{"formula": "Fe3Co", "sg": "P4/nmm", "xc": "EV93", "net moment per formula unit [μB]": 9.56}
{"formula": "MoFe₂B₄", "sg": "No. 71", "xc": "r2SCAN", "remark": "other calculations of this phase find no net moment", "net moment per formula unit [μB]": 1.97}
{"formula": "CaCu₃Se₃", "sg": "No. 194", "xc": "r²SCAN+rVV10", "net moment per formula unit [μB]": 0.00}
{"formula": "AgZnMn₄Se₈", "sg": "No. 216", "xc": "r2SCAN", "net moment per formula unit [μB]": 15.00}